[r²SCAN+rVV10] cadmium phosphorus triselenide (R-3): static dielectric constant = 11.9